| crystal | symmetry | method | result |
|---|---|---|---|
| C1 N4 Si2 | #176 | r2SCAN+rVV10 | unit cell volume 470.0 Å³; number of atoms in the cell 42; volume per atom 11.19 Å³ |
| Ta4Co5Sb5 | I-4 | r²SCAN | unit cell volume (28 atoms) 507.1 Å³ |
| Al7 Dy2 Ni1 | #109 | GGA-PBE | unit cell volume (Z = 4) 751.6 Å³ |
| Mn2 Si2 Tb1 | #139 | GGA-PBEsol | unit cell volume 152.1 Å³; number of atoms in the cell 10; volume per atom 15.21 Å³ |